Crystal, Space group, System, Functional, Remark, Result
ordered Cd0.5Zn0.5Se, R3m, Li_Cd, r2SCAN+rVV10 with HSE06 band edges, -, (0/−1) CTL above the VBM 0.09 eV; (0/−1) CTL below the CBM 1.64 eV
amorphous lanthanum-oxygen (40 at.% La and 60 at.% O), -, "Hf_La, mean over sites", HSE06, this method failed its lab check; a learned potential made the glass; the carrier often lies away from the defect, (+1/0) CTL above the VBM 4.05 eV; (+1/0) CTL below the CBM 0.74 eV; (0/−1) CTL above the VBM 4.13 eV; (0/−1) CTL below the CBM 0.66 eV; (+1/−1) CTL above the VBM 4.09 eV; (+1/−1) CTL below the CBM 0.70 eV
rhombohedral GeTe, -, Te_Ge, r2SCAN+rVV10 with HSE06 band edges, further charges may be stable, (+2/+1) CTL above the VBM 0.21 eV; (+2/+1) CTL below the CBM 0.52 eV; (+1/0) CTL above the VBM 0.21 eV; (+1/0) CTL below the CBM 0.52 eV
K4GeSe4, P-43n, "Cr_Ge, site 2a at 0 0 0", r2SCAN+rVV10 with HSE06 band edges, -, (+1/0) CTL above the VBM 0.53 eV; (+1/0) CTL below the CBM 2.71 eV; (0/−1) CTL above the VBM 2.46 eV; (0/−1) CTL below the CBM 0.77 eV